KCu6Cl12 (potassium copper chloride) in R-3 by r2SCAN+rVV10 -> μ_0M_s 0.14 T, DOS spin polarization at E_F -100 %
V2NiPt5 in Pbam by r2SCAN -> μ_0M_s 0.23 T, DOS spin polarization at E_F 84 %
KGd(BH4)4 in P21/c by r2SCAN -> μ_0M_s 0.37 T
Y4Co7Si6 (yttrium cobalt silicide) in Im-3m by r2SCAN -> μ_0M_s 0.022 T, DOS spin polarization at E_F 22 %
La2CoP (lanthanum cobalt phosphide) in Amm2 by r2SCAN -> μ_0M_s 0.029 T, DOS spin polarization at E_F -40 %
intermetallic La6AuIn2 in P-62m by r2SCAN -> μ_0M_s 0.038 T, DOS spin polarization at E_F -2 %
BaLa2ScO5 (barium lanthanum scandium oxide) in Immm by r2SCAN -> μ_0M_s 0.067 T, DOS spin polarization at E_F 27 %
LiCaWF8 (lithium calcium tungsten fluoride) in I-4 by r2SCAN+U -> μ_0M_s 0.088 T
LaYSi in I4/mmm by r2SCAN -> μ_0M_s 0.13 T, DOS spin polarization at E_F 42 %
La4Ti9Si4O30 in C2/m by r2SCAN+U -> μ_0M_s 0.084 T, DOS spin polarization at E_F 100 %
CsBiVCl6 in P312 by r2SCAN+U+rVV10 -> μ_0M_s 0.12 T
K3Ac2PuSe6 (potassium actinium plutonium selenide) in C2/m by r2SCAN+rVV10 -> μ_0M_s 0.15 T
Y2Ni3RuAs4 (yttrium nickel ruthenium arsenide) in P-4m2 by r2SCAN -> μ_0M_s 0.042 T, DOS spin polarization at E_F 35 %
C26H20Eu2N4O18 in P-1 by r2SCAN+rVV10 -> μ_0M_s 0.20 T
Ba2CaAlGe2 (barium calcium aluminum germanide) in Ibam by r2SCAN -> μ_0M_s 0.054 T, DOS spin polarization at E_F 69 %
Cs3Na2NpCl9 (cesium sodium neptunium chloride) in P-3m1 by r2SCAN+rVV10 -> μ_0M_s 0.076 T
intermetallic Sc2Zr in C2/m by r2SCAN -> μ_0M_s 0.096 T, DOS spin polarization at E_F 29 %
Tl2HgPaBr6 in P1 by r2SCAN+rVV10 -> μ_0M_s 0.032 T
intermetallic MnPd6In5 in Cmmm by r2SCAN -> μ_0M_s 0.25 T, DOS spin polarization at E_F 0.0 %
YMg30CoO32 (yttrium magnesium cobalt oxide) in P4/mmm by r2SCAN+U -> μ_0M_s 0.038 T
Y2Ru5Zn5 in Pmmm by r2SCAN -> μ_0M_s 0.079 T, DOS spin polarization at E_F 6 %
SrLaNb2O8 in I-4 by r2SCAN -> μ_0M_s 0.068 T, DOS spin polarization at E_F -100 %
intermetallic VNi5 in Cmmm by r2SCAN -> μ_0M_s 0.075 T, DOS spin polarization at E_F -17 %
MgCo6AsP3 in Amm2 by r2SCAN -> μ_0M_s 0.21 T, DOS spin polarization at E_F 24 %